With r2SCAN+U, we obtain for Zn3Cr3O8 (R-3m, No. 166) an ε_1 at 633 nm of 4.2 and an absorptive part ε_2 of the complex permittivity for 633 nm light of 0.42. Calculations on Zr3Rh7Si4 (C2/m, No. 12) with r2SCAN yield an ε_1 at 633 nm of 3.9 and an absorptive part ε_2 of the complex permittivity for 633 nm light of 25.